Calculated properties

[r2SCAN] L21 Cu2GdIn: shear modulus G = 40 GPa, Young's modulus (Y) = 105 GPa
[r²SCAN+rVV10] amorphous Ge28Se62S10 (remark: a learned potential made the glass): density = 3.911 g/cm^3, Young's modulus (Y) = 13.395 GPa, average CN = 2.557, bond length (mean) = 2.355 Å, per-atom formation energy = -0.179 eV/atom
[r²SCAN+rVV10] HgGeI2 (R3m): zz component of the Ge electric-field-gradient tensor in its principal axis system = 0.54 ×10²¹ V/m², asymmetry parameter η of the Ge EFG tensor = 0.00, size of the Ge NMR quadrupolar coupling C_Q = 2.56 MHz, frequency of the uppermost Ge NQR line = 0.427 MHz
[r²SCAN+rVV10] trigonal Cl6HgNpSn (No. 149): occupation n_5d per Hg atom = 10, occupied Hg 5d band center relative to the valence band maximum = -4.08 eV, occupation n_6d per Np atom = 2.1, occupation n_5f per Np atom = 3.9, occupied Np 5f band center relative to the valence band maximum = -1.67 eV, occupation n_5s per Sn atom = 1.9
[r2SCAN] monoclinic FeNi3 (No. 12): imaginary part of the interband dielectric function at 0.5 eV = 46, imaginary part of the interband dielectric function at 0.75 eV = 25, imaginary part of the interband dielectric function at 1 eV = 25, imaginary part of the interband dielectric function at 1.25 eV = 29, imaginary part of the interband dielectric function at 1.5 eV = 28, imaginary part of the interband dielectric function at 2 eV = 26
[r2SCAN] fct CoPt: imaginary part of the interband dielectric function at 0.5 eV = 33, imaginary part of the interband dielectric function at 0.75 eV = 35, imaginary part of the interband dielectric function at 1 eV = 34, imaginary part of the interband dielectric function at 1.25 eV = 31, imaginary part of the interband dielectric function at 1.5 eV = 31, imaginary part of the interband dielectric function at 2 eV = 28
[r²SCAN+rVV10] a-AgGeTeSe (atomic ratio Ag:Ge:Te:Se = 7:26:43:24) (remark: a learned potential made the glass): harmonic phonon specific heat at 100 K = 0.191 J g⁻¹ K⁻¹, harmonic phonon specific heat at 150 K = 0.218 J g⁻¹ K⁻¹, harmonic phonon specific heat at 200 K = 0.230 J g⁻¹ K⁻¹, harmonic phonon specific heat at 250 K = 0.236 J g⁻¹ K⁻¹, harmonic phonon specific heat at 300 K = 0.240 J g⁻¹ K⁻¹, harmonic phonon specific heat at 400 K = 0.244 J g⁻¹ K⁻¹
[r2SCAN] rhombohedral O6PdSc3 (No. 148): elastic modulus c15 = 0.3 GPa
[HSE06] triclinic GeO3Sr (No. 2), Va_{Ge}, site 2i at 0.25 0.79 0.71: (2+/0) defect level above the top of the valence band = 1.46 eV, (2+/0) defect level below the bottom of the conduction band = 3.79 eV, (0/1-) defect level above the top of the valence band = 2.38 eV, (0/1-) defect level below the bottom of the conduction band = 2.87 eV, (3-/4-) defect level above the top of the valence band = 4.21 eV, (3-/4-) defect level below the bottom of the conduction band = 1.04 eV
[r2SCAN] Ba3Ta2Si2N8 (Pca21): density = 6.04 g/cm^3, decomposition energy (negative if stable) = -4 meV per atom, cohesive energy = 5.99 eV/atom
[r²SCAN+rVV10] AgIrCl6 (C2) (remark: may be too low, without LO-TO splitting): frequency of the highest phonon mode = 342 cm^-1
[r2SCAN] LiAc2RuO6 (C2/m): mean Bader atomic volume of lithium = 2.8 Å³, mean Bader atomic volume of actinium = 20.1 Å³, mean Bader atomic volume of ruthenium = 9.3 Å³, mean Bader atomic volume of oxygen = 12.4 Å³
[r²SCAN with HSE06 band edges] triclinic Al2BaO14P4 (No. 2), F_{O}, site 2i at 0.23 0.64 0.98, in the growth that favours it most: formation energy for E_F in the middle of the band gap = 1.22 eV
[r²SCAN with HSE06 band edges] orthorhombic CaGa2Se4 (No. 70), Va_{Se}, site 32h at 0.0 0.25 0.66 (remark: further charges may be stable): zero-phonon transition energy for hole capture by the q = -1 defect = 2.28 eV, Franck–Condon shift for hole capture at charge -1 = 0.51 eV, mean phonon energy E_ph for capture of a hole by the -1 charge state = 19 meV, lower bound on the Huang–Rhys factor S for hole capture in charge state -1 = 27.0, crossing-point barrier for nonradiative multiphonon hole capture by the center in charge state -1 = 1.55 eV, peak emission energy E_em for hole capture at charge -1 (if radiative) = 1.78 eV
[r2SCAN] orthorhombic CuNpS3Sr (No. 63): size of the Cu NMR quadrupolar coupling C_Q = 6.90 MHz, frequency of the uppermost Cu NQR line = 3.87 MHz
[r2SCAN] tetragonal Fe3IrPt2 (No. 123): Fe–Ir nearest-neighbor distance = 2.60 Å, Fe–Pt nearest-neighbor distance = 2.66 Å